Calculated properties

1. LiLa5S8 (I-4): r2SCAN meta-GGA heat of formation -2.39 eV/atom
2. ScTi3N4 (Pm-3m): r2SCAN meta-GGA heat of formation -1.97 eV/atom
3. La2NSeF (P3m1): r2SCAN meta-GGA heat of formation -2.71 eV/atom
4. LaTa3 (Fm-3m): r2SCAN meta-GGA heat of formation 0.56 eV/atom
5. Ta2MoB4 (Imm2): r2SCAN meta-GGA heat of formation -0.72 eV/atom
6. NiPdP (P-62m): r2SCAN meta-GGA heat of formation -0.47 eV/atom
7. zirconium nitride iodide (ZrNI) (Cc): r2SCAN+rVV10 heat of formation -1.61 eV/atom
8. Cs4Au2O (C2/m): r2SCAN meta-GGA heat of formation -0.68 eV/atom
9. Li8Sb3 (Immm): r2SCAN+rVV10 heat of formation -0.68 eV/atom
10. BaAsO2I (Ama2): r2SCAN+rVV10 heat of formation -2.02 eV/atom
11. Ba2CuTeO6 (C2/m): r2SCAN meta-GGA heat of formation -2.00 eV/atom
12. IrTcCl6 (P-31m): r2SCAN+rVV10 heat of formation -0.81 eV/atom